Simulation summary

compound & space group & case & theory & remark & Seebeck coefficient at 900 K and a carrier concentration of 1e+18 cm⁻³ [μV/K] & Seebeck coefficient at 900 K and a carrier concentration of 1e+19 cm⁻³ [μV/K] & Seebeck coefficient at 900 K and a carrier concentration of 1e+20 cm⁻³ [μV/K] & Seebeck coefficient at 900 K and a carrier concentration of 1e+21 cm⁻³ [μV/K] \\
\hline
RhAlO3 & P63/mmc & holes & r2SCAN + SOC & The holes are so heavy that they may hop rather than move in bands, which the calculation assumes & 914 & 715 & 517 & 318 \\